{"formula": "C₁₂H₈AgN₅Se₃", "sg": "C2", "xc": "rVV10", "formation energy [eV per atom]": 0.12}
{"formula": "Ti₂Ta₂Nb₃", "sg": "C2/m", "xc": "DFT-r2SCAN", "formation energy [eV per atom]": 0.05}
{"formula": "hexagonal InGaO₃", "sg": "P6₃/mmc", "xc": "RPBE", "formation energy [eV per atom]": -1.52}
{"formula": "MgAl₂Se₄", "sg": "P4̄2m", "xc": "PET-OMAD-S (machine-learned potential)", "formation energy [eV per atom]": -0.93}
{"formula": "AuAg₂In", "sg": "I4/mmm", "xc": "DFT-HSE06", "remark": "doubtful: it includes the strain energy of another functional's geometry", "formation energy [eV per atom]": -0.13}
{"formula": "ZnFe₇N₂", "sg": "I4/mmm", "xc": "PET-OMat-S (machine-learned potential)", "formation energy [eV per atom]": 0.02}
{"formula": "Cd5HgTe6", "sg": "P3m1", "xc": "DFT-PBEsol", "formation energy [eV per atom]": -0.34}
{"formula": "Rb₂B₁₀O₁₄(OH)₄·H₂O", "sg": "P1̄", "xc": "DFT-r2SCAN", "formation energy [eV per atom]": -2.23}